DFT results

OsPb2H6 (Fm-3m) by r²SCAN+rVV10 → magnetic moment 0.00 μB per formula unit
Zn₃PI₃ (Pm) by r²SCAN+rVV10 → magnetic moment per formula unit 0.00 μB
Ni₁₁Ge₂Se₄ (P4mm) by r²SCAN+rVV10 → magnetic moment per formula unit 0.04 μB
KAuPuSe3 (Cmcm) by r²SCAN+rVV10 → magnetic moment 0.00 μB/formula unit
MnAu2 (I4/mmm) by PBEsol+SOC → net magnetic moment 4.03 μB per formula unit
GeVF8 (Pmna) by r²SCAN+U+rVV10 → total magnetic moment 0.00 μB per formula unit
Bi₄S₃ (R3m) by r²SCAN+rVV10 → total moment μ_tot 0.00 μB per formula unit
Mn₂Co₂SiGe (Pmn2₁) by GAM (remark: another spin order may be lower) → total magnetic moment per formula unit 7.87 μB
NaIr₄B₄ (P4₂/n) by PBE → net magnetic moment 0.00 μB/formula unit
Li₂Sn₅ (P4/mbm) by r2SCAN → magnetic moment per formula unit 0.00 μB
CrBr3 (R-3) by BEEF-vdW → net magnetic moment 3.0 μB per formula unit
Te₄I₃Cl (P1̄) by r²SCAN+D4 → total magnetic moment 0.00 μB per formula unit
Eu2ZnO3 (C2/c) by PBE+U (remark: another spin order may be lower) → net magnetic moment 14.00 μB per formula unit
PdCrO₂ delafossite by PBE (remark: not the ground state) → total spin moment 2.87 μB per formula unit
Ag₂HgSnTeS₃ (Cm) by r2SCAN → total spin moment 0.00 μB per formula unit
NaCaCrO₃ (Fddd) by r²SCAN+U (remark: the magnetic order is undecided) → magnetic moment 3.0 μB per formula unit